Task: estimate the r²SCAN result for a neutral sulfur monovacancy (site 2 of 6) in NaYP2S6 in No. 2 (40-atom cell, from the pure elements).
Answer: formation energy 1.21 eV

Task: estimate the rev-vdW-DF2 result for CrFI$_2$ in Immm, #71.
Answer: density of states within about 0.2 eV of the Fermi level 0.163 states/eV per atom, mean Fermi velocity 2.059 10⁵ m/s, spin polarisation near the Fermi level 99.87 % and largest spin moment on one atom 2.914 μB

Task: estimate the HISS+SOC result for Cd$_2$SnSiP$_4$ in I-4, #82.
Answer: calculated band gap 2.36 eV

Q: What does HSE give for Co$_3$RuPd$_4$Si$_4$ in I-42m, #121?
A: The density of states within about 0.4 eV of the Fermi level is 0.253 states/eV per atom, the spin polarisation near the Fermi level is -45.74 % and the largest spin moment on one atom is 1.723 μB.

Q: What does r²SCAN+rVV10 give for o'-P2O5 in Pnma?
A: The mean phonon frequency (P) is 635 cm-1 and the mean phonon frequency (O) is 553 cm-1.

Q: What does PET-OMat-S (machine-learned potential) give for Sr$_2$IrRhN$_2$ in Pmmm, #47?
A: The lowest optical phonon at the zone centre (negative if imaginary) is 63.71 cm⁻¹.

Task: estimate the r²SCAN+rVV10 result for Ni2HfTe3 in P21/m.
Answer: net spin moment (with spin-orbit coupling) 0.75 μB per formula unit

Q: What does r²SCAN+rVV10 give for non-crystalline silicon aluminum oxynitride (Si$_{0.58}$Al$_{0.42}$O$_{0.768}$N$_{0.681}$) (remark: a learned potential made the glass)?
A: The harmonic heat capacity (100 K) is 0.204 J/(g K), the harmonic heat capacity (150 K) is 0.364 J/(g K), the harmonic heat capacity (200 K) is 0.508 J/(g K), the harmonic heat capacity (250 K) is 0.632 J/(g K), the harmonic heat capacity (300 K) is 0.733 J/(g K) and the harmonic heat capacity (400 K) is 0.883 J/(g K).